Formula; Space group; Theory; Remark; Result; experimental value
In2NpBr4F2; C2/m; r²SCAN+rVV10; -; "energy above hull 176 meV/atom; cohesive energy 3.83 eV/atom; density 5.38 g/cm³; formation energy with spin-orbit coupling -1.832 eV/atom"; -
Cs4MnSb2Br12; R-3m; r²SCAN+U+rVV10; -; "energy above hull 5 meV/atom; density 4.43 g/cm³; formation energy with spin-orbit coupling -1.415 eV/atom"; -
Sr(NO3)2; Fdd2, No. 43; r2SCAN; -; "energy above hull 29 meV/atom; cohesive energy 4.30 eV/atom; density 2.91 g/cm³"; Sr(NO3)2 (Pa-3): density 2.99 g/cm³ (288 to 298 K)
Hg2P3Cl; C2/c, No. 15; r2SCAN; -; "energy above hull 0.0 meV/atom; cohesive energy 2.36 eV/atom; density 6.57 g/cm³; formation energy with spin-orbit coupling -0.305 eV/atom"; -
SrVF6; P-1; r²SCAN+U; -; "energy above hull 0.0 meV/atom; density 4.19 g/cm³"; -
K2TiSb2Se6; C2/m; r²SCAN+rVV10; -; "energy above hull 15 meV/atom; cohesive energy 3.53 eV/atom; density 4.42 g/cm³; formation energy with spin-orbit coupling -0.927 eV/atom"; -
C26H26N2S4; P1; r²SCAN+rVV10; -; "energy above hull 204 meV/atom; cohesive energy 4.85 eV/atom; density 1.42 g/cm³"; -
C12H14ClN5O4; P-1, No. 2; r²SCAN+rVV10; -; "energy above hull 235 meV/atom; cohesive energy 4.79 eV/atom; density 1.66 g/cm³"; -
ordered ZnI0.5Cl1.5; Pmm2, No. 25; r²SCAN+rVV10; -; "energy above hull 33 meV/atom; cohesive energy 2.66 eV/atom; density 3.82 g/cm³; formation energy with spin-orbit coupling -1.198 eV/atom"; -
KVOF3; Pnma, No. 62; r²SCAN+U; -; "energy above hull 0.0 meV/atom; density 3.05 g/cm³"; -
Ta3NbV4O20; Pm, No. 6; r2SCAN; -; "energy above hull 0.0 meV/atom; cohesive energy 6.58 eV/atom; density 4.18 g/cm³; formation energy with spin-orbit coupling -2.803 eV/atom"; -
Sm4GaSbS9; Aea2; r2SCAN; 4f levels left out; "energy above hull 0.0 meV/atom; density 5.20 g/cm³; formation energy with spin-orbit coupling -1.805 eV/atom"; density 5.317 g/cm³ (orthorhombic, calculated from X-ray cell)